r2SCAN + spin-orbit coupling gives Al1 Hg2 Li1 S4 (space group I-4) a valence spin splitting of 0.00 meV, a valence spin splitting coefficient α of 0.09 eV Å and a conduction spin splitting of 0.00 meV. r2SCAN meta-GGA predicts that Au3 Cu1 Si4 Y2 (space group P-4m2) has an interband ε2 (0.5 eV) of 25, an interband ε2 (0.75 eV) of 20, an interband ε2 (1 eV) of 21, an interband ε2 (1.25 eV) of 20, an interband ε2 (1.5 eV) of 18 and an interband ε2 (2 eV) of 27.